Q: What does vdW-DF-cx give for Na3Li(SO4)2·6H2O (R3c, no. 161)?
A: The formation energy is -1.41 eV per atom.

Q: What does r2SCAN+rVV10 give for Na(NO3)2(O2) (P-1)?
A: The formation energy is -0.49 eV per atom.

Q: What does r2SCAN+U give for PbMoP2O8 (C2/c, no. 15)?
A: The formation energy is -2.28 eV per atom.

Q: What does r2SCAN+rVV10 give for (NO2)2(S3O10) (Cc, no. 9)?
A: The formation energy is -0.86 eV per atom.

Task: estimate the r²SCAN result for CsAlH2 (Cmcm, no. 63).
Answer: formation energy -0.26 eV per atom

Task: estimate the r2SCAN+rVV10 result for Ba4Sn9Bi3 (R3m, no. 160).
Answer: formation energy -0.54 eV per atom

Q: What does r2SCAN+rVV10 give for TaIrS4 (Pmn21, no. 31)?
A: The formation energy is -0.93 eV per atom.

Q: What does HSE give for HfZr2Co3Zn3In3 (Imm2, no. 44)?
A: The formation energy is -0.05 eV per atom.

Q: What does r²SCAN give for Sc6RhIn5 (Cmmm)?
A: The formation energy is -0.57 eV per atom.

Task: estimate the r2SCAN+U result for U2O5 (diuranium pentoxide) (C2/c, no. 15).
Answer: formation energy -3.48 eV per atom

Task: estimate the r²SCAN result for IrWO4 (I41md, no. 109).
Answer: formation energy -1.52 eV per atom

Task: estimate the r2SCAN+rVV10 result for Cs3SmTb2Te6 (C2/m, no. 12).
Answer: formation energy -1.67 eV per atom